First-principles data

| Compound | Space group | Method | Result |
|---|---|---|---|
| orthorhombic Ca3Cu2Ga3 | Cmcm | DFT-r2SCAN | Drude plasma frequency 3.36 eV; r.m.s. Fermi speed 3.94 ×10⁵ m/s; ρ0λ product 19.0 ×10⁻¹⁶ Ω m²; minimum plasma frequency 2.57 eV; largest intraband plasma frequency 4.06 eV; figure of merit ρλ along the optimal transport axis 13.6 ×10⁻¹⁶ Ω m² |
| tetragonal Au2CaGa2 | I4/mmm | DFT-r2SCAN | Drude plasma frequency 6.37 eV; r.m.s. Fermi speed 8.35 ×10⁵ m/s; ρ0λ product 10.7 ×10⁻¹⁶ Ω m²; minimum plasma frequency 5.43 eV; largest intraband plasma frequency 6.79 eV; figure of merit ρλ along the optimal transport axis 9.43 ×10⁻¹⁶ Ω m² |
| tetragonal Ni2Sc2Zn | P4/mbm | DFT-r2SCAN | Drude plasma frequency 4.06 eV; r.m.s. Fermi speed 3.59 ×10⁵ m/s; ρ0λ product 12.0 ×10⁻¹⁶ Ω m²; minimum plasma frequency 3.69 eV; largest intraband plasma frequency 4.23 eV; figure of merit ρλ along the optimal transport axis 11.9 ×10⁻¹⁶ Ω m² |
| orthorhombic Ir3TaTi2 | Pmma | DFT-r2SCAN | Drude plasma frequency 3.91 eV; r.m.s. Fermi speed 3.21 ×10⁵ m/s; ρ0λ product 11.7 ×10⁻¹⁶ Ω m²; minimum plasma frequency 3.22 eV; largest intraband plasma frequency 4.80 eV; figure of merit ρλ along the optimal transport axis 8.51 ×10⁻¹⁶ Ω m² |
| orthorhombic In3LaNi | Pnma | DFT-r2SCAN | Drude plasma frequency 3.25 eV; r.m.s. Fermi speed 4.62 ×10⁵ m/s; ρ0λ product 22.5 ×10⁻¹⁶ Ω m²; minimum plasma frequency 2.02 eV; largest intraband plasma frequency 4.54 eV; figure of merit ρλ along the optimal transport axis 11.6 ×10⁻¹⁶ Ω m² |
| tetragonal GaMg2RuSr | P4/mmm | DFT-r2SCAN | Drude plasma frequency 4.11 eV; r.m.s. Fermi speed 7.07 ×10⁵ m/s; ρ0λ product 21.5 ×10⁻¹⁶ Ω m²; minimum plasma frequency 3.81 eV; largest intraband plasma frequency 4.66 eV; figure of merit ρλ along the optimal transport axis 16.9 ×10⁻¹⁶ Ω m² |
| cubic CuGaMgPt | F-43m | DFT-r2SCAN | Drude plasma frequency 8.09 eV; r.m.s. Fermi speed 11.3 ×10⁵ m/s; ρ0λ product 8.53 ×10⁻¹⁶ Ω m² |
| tetragonal As3BiPd4Sr2 | P-4m2 | DFT-r2SCAN | Drude plasma frequency 3.82 eV; r.m.s. Fermi speed 5.17 ×10⁵ m/s; ρ0λ product 18.7 ×10⁻¹⁶ Ω m²; minimum plasma frequency 3.01 eV; largest intraband plasma frequency 4.17 eV; figure of merit ρλ along the optimal transport axis 15.6 ×10⁻¹⁶ Ω m² |
| hexagonal CoGeTi | P-62m | DFT-r2SCAN | Drude plasma frequency 1.86 eV; r.m.s. Fermi speed 2.33 ×10⁵ m/s; ρ0λ product 36.0 ×10⁻¹⁶ Ω m²; minimum plasma frequency 0.70 eV; largest intraband plasma frequency 3.06 eV; figure of merit ρλ along the optimal transport axis 13.9 ×10⁻¹⁶ Ω m² |
| orthorhombic Ba4InSn3 | Pmm2 | DFT-r2SCAN | Drude plasma frequency 1.75 eV; r.m.s. Fermi speed 3.48 ×10⁵ m/s; ρ0λ product 63.3 ×10⁻¹⁶ Ω m²; minimum plasma frequency 0.30 eV; largest intraband plasma frequency 2.21 eV; figure of merit ρλ along the optimal transport axis 40.2 ×10⁻¹⁶ Ω m² |
| monoclinic InPdSr4 | C2/c | DFT-r2SCAN | Drude plasma frequency 1.92 eV; r.m.s. Fermi speed 2.96 ×10⁵ m/s; ρ0λ product 42.8 ×10⁻¹⁶ Ω m²; minimum plasma frequency 1.85 eV; largest intraband plasma frequency 2.04 eV; figure of merit ρλ along the optimal transport axis 40.7 ×10⁻¹⁶ Ω m² |
| tetragonal AgLa2Pd9 | P4/mmm | DFT-r2SCAN | Drude plasma frequency 3.42 eV; r.m.s. Fermi speed 3.37 ×10⁵ m/s; ρ0λ product 18.8 ×10⁻¹⁶ Ω m²; minimum plasma frequency 2.94 eV; largest intraband plasma frequency 3.64 eV; figure of merit ρλ along the optimal transport axis 17.3 ×10⁻¹⁶ Ω m² |
| tetragonal AlSc2Y6 | P42/mnm | DFT-r2SCAN | Drude plasma frequency 1.41 eV; r.m.s. Fermi speed 1.51 ×10⁵ m/s; ρ0λ product 40.6 ×10⁻¹⁶ Ω m²; minimum plasma frequency 1.02 eV; largest intraband plasma frequency 1.96 eV; figure of merit ρλ along the optimal transport axis 22.1 ×10⁻¹⁶ Ω m² |
| monoclinic BiP3Se2Y6 | C2/m | DFT-r2SCAN | Drude plasma frequency 3.73 eV; r.m.s. Fermi speed 6.49 ×10⁵ m/s; ρ0λ product 24.1 ×10⁻¹⁶ Ω m²; minimum plasma frequency 3.21 eV; largest intraband plasma frequency 4.00 eV; figure of merit ρλ along the optimal transport axis 20.6 ×10⁻¹⁶ Ω m² |
| YZnGa | P63/mmc | DFT-r2SCAN | Drude plasma frequency 3.79 eV; r.m.s. Fermi speed 5.48 ×10⁵ m/s; ρ0λ product 21.3 ×10⁻¹⁶ Ω m²; minimum plasma frequency 2.51 eV; largest intraband plasma frequency 4.29 eV; figure of merit ρλ along the optimal transport axis 17.9 ×10⁻¹⁶ Ω m² |
| Y3AuN | Cmcm | DFT-r2SCAN | Drude plasma frequency 2.23 eV; r.m.s. Fermi speed 2.77 ×10⁵ m/s; ρ0λ product 30.8 ×10⁻¹⁶ Ω m²; minimum plasma frequency 0.94 eV; largest intraband plasma frequency 2.83 eV; figure of merit ρλ along the optimal transport axis 19.9 ×10⁻¹⁶ Ω m² |